Calculated properties

r²SCAN+rVV10 shifted to the HSE06 gap run on Tl₂CuBr₄ in P4/mmm, No. 123 finished: calculated onset–gap separation (E_onset − E_gap) = 0.14 eV, direct absorption onset at α = 10 μm⁻¹ = 1.88 eV, ideal solar cell efficiency for a 0.5 μm thick absorber with direct absorption only = 22.8 %
r²SCAN and HSE06 run on AgMg₃(CO₃)₄ in C2, No. 5 (remark: signs depend on the cell's orientation) finished: piezoelectric matrix element e14 (stress-charge form) = -0.01 C/m2, piezoelectric matrix element e16 (stress-charge form) = 0.08 C/m2, piezoelectric matrix element e21 (stress-charge form) = 0.18 C/m2, piezoelectric matrix element e22 (stress-charge form) = 0.17 C/m2, piezoelectric matrix element e23 (stress-charge form) = 0.24 C/m2, piezoelectric matrix element e25 (stress-charge form) = -0.07 C/m2
r2SCAN meta-GGA run on YPtGe in Imm2 finished: nearest-neighbour Pt–Ge distance = 2.54 Å, nearest-neighbour Y–Pt distance = 2.94 Å, nearest-neighbour Y–Ge distance = 2.99 Å
r2SCAN meta-GGA run on Mn₄Ir₂GaSi in P-4m2, No. 115 finished: zz component of the Ga electric-field-gradient tensor in its principal axis system = -1.40 ×10²¹ V/m², electric field gradient asymmetry η at the gallium nucleus = 0.00, magnitude of CQ(Ga) = 5.79 MHz, highest pure quadrupole resonance frequency of gallium = 2.90 MHz, electric field gradient asymmetry η at the silicon nucleus = 0.00